DFT results

r²SCAN run on In₃PdLa₂ [Pmm2] finished: color coordinate L* = 76, CIELAB a* = -1, CIELAB b* = 4, chroma C* = 4
HSE06 + spin-orbit coupling run on ordered W₀.₅Mo₀.₅Se₂ [Cmm2] finished: S (undoped, τ ∝ 1/DOS, 900 K) = 203 uV/K